First-principles data

CsAc3F10 (Fm-3m)
functional: r²SCAN
distance to the convex hull: 43 meV/atom
cohesive energy per atom: 5.73 eV per atom
density: 6.33 g/cc
formation energy per atom including spin-orbit coupling: -4.293 eV per atom